Task: estimate the r2SCAN meta-GGA result for Pd6ZrSb (space group P4/mmm, #123).
Answer: electronic density of states at the Fermi level N(EF) 0.49 per eV per atom